DFT results

## HfZr3Ge4 (space group Cm)
DFT (PBEsol) results
cell volume V: 290.5 Å³
number of formula units Z: 2
volume per atom: 18.16 Å³

## Nb7Al9 (space group P4/mmm)
r2SCAN meta-GGA results
cell volume V (Z = 1): 264.2 Å³

## Sn2ZrTiO6 (space group P4mm)
SevenNet-l3i5 (machine-learned potential) results
cell volume V: 143.7 Å³
number of atoms in the cell: 10

## sodium phosphide (Na3P) (space group P6_3cm)
HSEsol results
cell volume V: 544.8 Å³
number of atoms in the cell: 24

## NbReF8 (space group Cmmm)
r2SCAN meta-GGA results
cell volume V: 258.4 Å³
number of atoms in the cell: 20
volume per atom: 12.92 Å³

## Li2InGaTe4 (space group I-4)
r²SCAN+D3(BJ) results
cell volume V: 495.0 Å³
number of atoms in the cell: 16

## Li6O2ClI (space group P4/mmm)
MACE-MPA-0 (machine-learned potential) results
cell volume V: 134.0 Å³
number of formula units Z: 1

## Ti2RhN (space group R-3m)
PET-OMat-S (machine-learned potential) results
cell volume V (hexagonal axes, 12 atoms): 149.9 Å³

## Ni4AgCuSn2 (space group Pm)
DFT (PBEsol) results
cell volume V: 108.3 Å³
number of formula units Z: 1

## AgInSb2 (space group Pmm2)
DFT (PBEsol) results
cell volume V (Z = 1): 94.07 Å³
volume per atom: 23.52 Å³

## Na4Mg2SeS3 (space group Fmm2)
DFT (PBEsol) results
cell volume V (40 atoms): 1012 Å³

## Y2GeP (space group Cmcm)
r2SCAN meta-GGA results
cell volume V (Z = 4): 367.7 Å³

## Sr2Pd4ZnGe3 (space group P-4m2)
HSE06 hybrid DFT results
cell volume V: 198.0 Å³
number of atoms in the cell: 10

## CuAl (space group Pm-3m)
DFT-LDA results
cell volume V: 25.05 Å³
number of formula units Z: 1

## LiFe3O2F6 (space group P-42_1m)
r²SCAN+U results
cell volume V (24 atoms): 261.8 Å³
volume per atom: 10.91 Å³

## Gd2SnO5 (space group Pnma)
r²SCAN+rVV10 results
cell volume V: 465.3 Å³
number of atoms in the cell: 32
volume per atom: 14.54 Å³